DFT results

Mg6Zn5Ga in Cmmm
functional: DFT-r2SCAN
interband ε2 (3 eV): 9.6
interband ε2 (5 eV): 1.4

HfMoPtZr in No. 216
functional: DFT-r2SCAN
interband ε2 (3 eV): 24
interband ε2 (5 eV): 10

AuCu4Sc in No. 216
functional: DFT-r2SCAN
interband ε2 (0.5 eV): 143
interband ε2 (0.75 eV): 48
interband ε2 (1 eV): 12
interband ε2 (1.25 eV): 6.2
interband ε2 (1.5 eV): 9.4
interband ε2 (2 eV): 19

YPdPtAl in P63mc
functional: DFT-r2SCAN
interband ε2 (3 eV): 10
interband ε2 (5 eV): 5.9